Simulation summary

Formula; Space group; System; Theory; Remark; Result; observed
C12H12Br2CdN2O2; P-1, triclinic; F_O, chemical potentials set by the host's decomposition products; r²SCAN+rVV10 with HSE06 band edges; -; formation energy with Fermi level in mid gap 2.44 eV; -
O'3-sodium nickel dioxide; -; -; HSE06; -; "calculated least direct gap 2.66 eV; density 4.82 g/cm³; energy above competing phases -35 meV/atom"; density 4.72 g/cm³ (monoclinic low-temperature form)
Hf3SnC; Cmcm, orthorhombic; -; r²SCAN; -; "absorption of a small sphere in water (400 to 700 nm) 14 μm²/μm³; absorption of a small sphere in water (700 to 1350 nm) 6.2 μm²/μm³"; -
Ba3SiO; Imma, orthorhombic; -; r²SCAN + spin-orbit coupling; The undoped crystal's own electrons and holes change the coefficient by 10 μV/K or more up to 10¹⁸ per cm³ at 300 K, up to 10¹⁹ at 600 K and up to 10²⁰ at 900 K, and the second set's often at heavier doping and lower temperature too. Those values hang on the gap, and on giving electrons and holes the same relaxation time. r2SCAN usually makes a gap too narrow. HSE06 gives these bands a gap of 0.34 eV; "undoped Seebeck coefficient (300 K) 32 μV/K; undoped Seebeck coefficient (600 K) 6 μV/K; undoped Seebeck coefficient (900 K) -3 μV/K"; -